orthorhombic FeAu2In in Pmmm, no. 47; PET-OMat-S (machine-learned potential); cell volume V (4 atoms) 70.29 Å³; volume per atom 17.57 Å³
orthorhombic TiTa2Si6 in C222, no. 21; BEEF-vdW; cell volume V 259.3 Å³; number of formula units Z 2
θ-Al2O3 in C2/m, no. 12; PBEsol; volume of the conventional unit cell 188.6 Å³; number of formula units Z 4
Sn2SiGeO8 in Pmmn; rigid-ion Morse (force field); cell volume 250.1 Å³; number of atoms in the cell 24
orthorhombic LuVGe4 in F222, no. 22; PBEsol; conventional cell volume (24 atoms) 399.6 Å³
cubic ScZn3B in Pm-3m, no. 221; PBEsol; unit cell volume 71.28 Å³; number of atoms in the cell 5
tetragonal LaCuSi in P4/nmm, no. 129; BEEF-vdW; unit-cell volume (Z = 2) 127.4 Å³
Al3As2PO12 in C2; MACE-MPA-0 (machine-learned potential); unit-cell volume 523.0 Å³; number of formula units Z 2; volume per atom 14.53 Å³
rhombohedral Ta5Si in R-3m, no. 166; HISS; unit cell volume (hexagonal axes) 318.6 Å³; number of formula units Z 3
rhombohedral Ga7P2Bi2Sb3 in R3m, no. 160; PBEsol; unit cell volume (hexagonal axes, Z = 3) 1129 Å³; volume per atom 26.89 Å³
cubic BeCo in Pm-3m, no. 221; TPSS; volume of the unit cell 17.07 Å³; number of atoms in the cell 2; volume per atom 8.537 Å³
monoclinic BeCdSn2SbAs3 in Cm, no. 8; SevenNet-0 (machine-learned potential); volume of the conventional unit cell 438.7 Å³; number of formula units Z 2
orthorhombic ordered Zr0.25Ti0.75O2 in Cmmm, no. 65; LDA; conventional cell volume (24 atoms) 255.3 Å³
cubic RaSrMgWO6 in F-43m, no. 216; r2SCAN; cell volume V (Z = 4) 529.2 Å³
Rb3CaY3Se7 in R3m; r2SCAN+rVV10; unit cell volume (hexagonal axes, Z = 3) 1250 Å³; volume per atom 29.75 Å³
tetragonal MnFeS2 in I-42d, no. 122; r2SCAN; volume of the unit cell (Z = 4) 320.8 Å³; volume per atom 20.05 Å³